r²SCAN+rVV10 run on monoclinic SnYTe3 (C2/m) (remark: has imaginary modes) finished: most imaginary phonon frequency = -7 cm-1
r²SCAN run on BiMnS2Cl (Pnma), (001) surface, ending in Mn over S, from the bulk band edges finished: surface electron affinity = 4.26 eV
r²SCAN+rVV10 run on rhombohedral SmCsS2 (R-3m), temperature: 300 K finished: median free path (heat carriers) = 24 nm, median speed (heat carriers) = 1.9 km/s, median lifetime (heat carriers) = 13 ps
r²SCAN run on RhPd4In5 (P4/mmm) finished: electrons per atom (filled shells, In 5p) = 2.1, band centre from the Fermi level (filled shells, In 5p) = -3.99 eV
r²SCAN run on Nd2Tc2O7 (Fd-3m), at 600 K finished: frequency below which heat is carried in 100 nm grains (50%) = 67 cm-1, frequency below which heat is carried in 100 nm grains (90%) = 270 cm-1
r²SCAN run on tetragonal Mn3Sr2Sb2O2 (I4/mmm), temperature: 600 K (remark: metallic, and in good metals electrons carry most of the heat; the lattice part leaves out scattering by electrons, so may be too high) finished: lattice thermal conductivity within one 100 nm grain (a) = 1.6 W/(m K), lattice thermal conductivity within one 100 nm grain (b) = 1.6 W/(m K), lattice thermal conductivity within one 100 nm grain (c) = 0.72 W/(m K)
r²SCAN run on hexagonal Hf2S (P6_3/mmc) finished: thermal expansion at 300 K (a) = 5.4 ppm/K, thermal expansion at 300 K (b) = 5.4 ppm/K, thermal expansion at 300 K (c) = 9.5 ppm/K
MACE-MPA-0 (machine-learned potential) run on tetragonal ZnCdMg2O4 (P-4m2) finished: volume = 13.3 Å³ per atom
HSE run on 4H-SiC (P6_3mc), complex formed by a substitutional B impurity at the C site and a substitutional vanadium impurity at the Si site finished: net spin moment (charge 0) = 0 μB, net spin moment (charge -1) = 1 μB, net spin moment (charge -2) = 2 μB
r²SCAN+rVV10 run on rhombohedral ScY3Rb4Te8 (R-3m) finished: electrons per atom (filled shells, Rb 4p) = 6.0, band centre from the valence band top (filled shells, Rb 4p) = -11.29 eV, electrons per atom (filled shells, Y 4d) = 1.8, electrons per atom (filled shells, Sc 3d) = 1.6, band centre from the valence band top (filled shells, Sc 3d) = -1.83 eV, electrons per atom (filled shells, Te 5s) = 1.7
r²SCAN with HSE06 band edges run on Rh2O3(II)-type Al2O3, S_O, on the 8d position, fractional coordinates 0.15, 0.39, 0.4 (remark: further charges may be stable) finished: zero phonon line (electron capture at charge +1) = 5.44 eV, relaxation energy (electron capture at charge +1) = 1.29 eV, mean phonon energy (electron capture at charge +1) = 78 meV, lower bound on the Huang Rhys factor (electron capture at charge +1) = 16.6, classical barrier to nonradiative capture (electron capture at charge +1) = 3.32 eV, emission peak if radiative (electron capture at charge +1) = 4.14 eV
r²SCAN+U run on tetragonal Cr2CdYO8 (I-4m2) finished: states at the Fermi level = 0.066 per eV per atom
r²SCAN run on trigonal AlGa6La2 (P-3m1) finished: states at the Fermi level = 0.27 per eV per atom
r²SCAN run on tetragonal Mo2EuRbO8 (P4/nnc) finished: net moment = 0.50 μB per atom
r²SCAN run on orthorhombic Ga4Sc3 (Immm) finished: calculated band gap = 0.00 eV
an optimally tuned hybrid with spin-orbit coupling run on hexagonal PtBaO3 (P6_3mc) finished: calculated band gap = 3.89 eV
r²SCAN+rVV10 run on chalcopyrite InLiSe2, temperature: 300 K finished: cubic forces at classical thermal displacements percent of harmonic = 23, four phonon percent of heat carrying phonons scattering = 18, tunnelling percent of conductivity = 1
optB88-vdW run on Ca2W2N5 (C2/m), (001) surface, 22.8 Å film finished: density of states within about 0.2 eV of the Fermi level = 0.269 states/eV per atom
r²SCAN run on tetragonal HgMgSi2P4 (I-4) finished: nearest neighbours (Si–P) = 2.25 Å, nearest neighbours (Mg–P) = 2.53 Å, nearest neighbours (Hg–P) = 2.57 Å
r²SCAN run on ullmannite-type IrBiS, V_S^{0}, S-rich conditions finished: unrelaxed formation energy = 3.77 eV, change of net moment = 0.0 μB
DD-RSH-CAM run on cubic Nb3Sb2Te5 (I-43m), V_Te, 8c (0.34, 0.34, 0.34) finished: transition level above valence band (+2/+1) = 0.09 eV, transition level below conduction band (+2/+1) = 1.01 eV, transition level above valence band (+1/0) = 0.45 eV, transition level below conduction band (+1/0) = 0.64 eV, transition level above valence band (0/-1) = 0.82 eV, transition level below conduction band (0/-1) = 0.28 eV
HSE run on orthorhombic Li2SiSSe2 (Imm2), lattice fixed to that of Li2GeSSe2 (remark: without LO-TO splitting) finished: top optical phonon = 492 cm⁻¹
rMS-RPBEl run on tetragonal ordered HgS0.4Te0.6(1 0 0) surface (I-4m2), 4.4-Å-thick slab (remark: doubtful: it includes the strain energy of another functional's geometry) finished: surface energy = -0.01 J/m²
HSE run on monoclinic SnPuBr6 (C2/m) finished: calculated layer band gap = 0.48 eV